Calculated properties

## CaAg2In (space group P4/mmm)
MS2 results
unit cell volume: 87.00 Å³
number of formula units Z: 1

## orthorhombic Ba2OBr2 (space group Ibam)
r2SCAN+rVV10 results
unit cell volume: 619.0 Å³
number of formula units Z: 4

## orthorhombic AgRh3NiPt4 (space group Fmm2)
r2SCAN results
unit cell volume: 526.7 Å³
number of atoms in the cell: 36

## MgZnO2 (space group P4/mmm)
rigid-ion Morse (force field) results
unit cell volume: 37.16 Å³
number of formula units Z: 1
volume per atom: 9.289 Å³

## rhombohedral Rb2Sn2O3 (space group R-3m)
optB88-vdW results
unit cell volume (hexagonal axes, 21 atoms): 506.3 Å³
volume per atom: 24.11 Å³

## orthorhombic CaMn2O3 (space group Cmmm)
HSE06 results
unit cell volume: 158.6 Å³
number of atoms in the cell: 12
volume per atom: 13.22 Å³

## rhombohedral Ca2Mg3Si (space group R-3m)
PBE results
unit cell volume (hexagonal axes, 18 atoms): 448.7 Å³

## tetragonal Mg5Se4Te (space group I-4m2)
PBE results
unit cell volume: 565.8 Å³
number of formula units Z: 2